DFT results

Calculations on the Th-Sc compound Th$_2$Sc (I4/mmm) with PBEsol yield a volume of the conventional unit cell of 170.2 Å³ and a number of atoms in the cell of 6.
Calculations on AgPbLaTeO6 (F-43m) with PBEsol yield a cell volume V of 563.4 Å³ and a number of formula units Z of 4.
Calculations on BeAl2Ge2As4 (I41/amd) with r2SCAN+rVV10 yield a unit-cell volume (36 atoms) of 778.3 Å³.
Calculations on the gold bismuth fluoride AuBiF$_6$ (Fm-3m) with LDA yield a conventional cell volume (Z = 4) of 626.0 Å³.
With r2SCAN+rVV10, we obtain for Cd$_2$S$_4$Si (I-42m) a conventional cell volume of 338.9 Å³ and a number of atoms in the cell of 14.
With r2SCAN+U, we obtain for MgVF4 (Cmmm) a conventional cell volume (Z = 2) of 140.2 Å³.
With PBEsol, we obtain for GeNb$_2$O$_6$ (R3) a unit cell volume (hexagonal axes, 81 atoms) of 1084 Å³.
Calculations on Re2 S1 Se1 Te2 (R3m, no. 160) with r2SCAN+rVV10 yield a volume of the conventional unit cell (hexagonal axes) of 399.4 Å³ and a number of formula units Z of 3.
With r²SCAN, we obtain for Sc14HfTi (Amm2) a volume of the conventional unit cell (32 atoms) of 774.1 Å³.
With MACE-MPA-0 (machine-learned potential), we obtain for the strontium iridium indium oxide Sr$_2$IrInO$_6$ (C2/m) a unit cell volume of 271.8 Å³, a number of atoms in the cell of 20 and a volume per atom of 13.59 Å³.
Calculations on As$_3$In$_3$TeZn (R3m) with r2SCAN+rVV10 yield a cell volume V (hexagonal axes) of 675.1 Å³ and a number of atoms in the cell of 24.
Calculations on the lutetium tantalum oxide LuTaO$_4$ (I4$_1$/a) with PBEsol yield a unit cell volume (Z = 4) of 281.6 Å³.